{"formula": "RuSbO4", "sg": "P21/c", "xc": "DFT-r2SCAN", "net magnetization [μ_B/atom]": 0.0}
{"formula": "YScO2Te", "sg": "P21/m, #11", "xc": "r²SCAN shifted to the HSE06 gap", "n_∞": 2.45, "high-frequency dielectric constant ε_∞": 6.01, "n at 589 nm": 2.61, "double refraction at long wavelengths": 0.155, "birefringence at 589 nm": 0.210, "absorption threshold for vertical transitions at α = 1 μm⁻¹ [eV]": 3.12}
{"formula": "BaCrS2", "sg": "P4/nmm, #129", "xc": "r²SCAN+DMFT at 600 K with a fixed double counting, paramagnetic", "DMFT bandgap E_g in the PM phase [eV]": 0.0, "largest single-axis instantaneous local moment from dynamical mean-field theory [μB]": 3.88, "DMFT long-time local moment along one axis in the paramagnetic state, maximum over sites [μB]": 3.70}
{"formula": "LaY2MgAu4", "sg": "R-3m, #166", "xc": "DFT-r2SCAN", "principal EFG component V_zz at the Mg site [×10²¹ V/m²]": -0.69, "η_Q(Mg)": 0.00, "magnitude of C_Q(Mg) [MHz]": 3.32, "highest ν_NQR(Mg) [MHz]": 0.996}
{"formula": "Sb3As", "sg": "R-3m", "case": "121Sb Mössbauer spectrum", "xc": "r²SCAN+rVV10", "average isomer shift relative to InSb [mm/s]": -2.66}
{"formula": "SrSnTe2", "sg": "P4/mmm", "case": "119Sn Mössbauer spectrum", "xc": "r²SCAN+rVV10", "Sn Mössbauer isomer shift with respect to CaSnO3 or SnO2 [mm/s]": 3.61, "Sn quadrupole splitting [mm/s]": -0.09, "principal EFG component V_zz at the Sn site [×10²¹ V/m²]": 1.12, "η_Q(Sn)": 0.00}
{"formula": "WZnAl2", "sg": "I-4m2, #119", "case": "at 15 gigapascals", "xc": "DFT-r2SCAN", "remark": "without LO-TO splitting", "highest optical phonon frequency at Γ [cm⁻¹]": 414}
{"formula": "Na2ScInSe4", "sg": "P2/m, #10", "xc": "DFT-r2SCAN", "volume per atom [A^3/atom]": 24}
{"formula": "Li2IrSi3", "sg": "P63/mmc, #194", "xc": "PBEsol + spin-orbit coupling", "Drude plasma frequency [eV]": 3.9, "root-mean-square Fermi velocity [×10⁶ m/s]": 0.55, "Allen–Dynes logarithmically averaged phonon energy [meV]": 24, "λ-weighted rms phonon frequency √⟨ω²⟩ [meV]": 30, "EPC constant λ × second moment of the phonon energy ⟨ω²⟩ [meV²]": 460, "phonon energy at which the cumulative electron-phonon coupling λ(ω) reaches half its total [meV]": 25}
{"formula": "WIr2Rh", "sg": "Amm2, #38", "xc": "HSE12", "electronic DOS in a window of about ±0.4 eV centered on the Fermi energy [states/eV per atom]": 0.442}
{"formula": "Sc3ZrPt12", "sg": "P4/mmm, #123", "xc": "DFT-r2SCAN", "volume-normalised absorption cross-section of a small spherical particle in water over 400–700 nm [μm²/μm³]": 6.8, "volume-normalised absorption cross-section of a small spherical particle in water over 700–1350 nm [μm²/μm³]": 3.4}
{"formula": "Ta5Mo", "sg": "P4/mmm, #123", "xc": "DFT-PBEsol", "volume per atom [A^3/atom]": 17}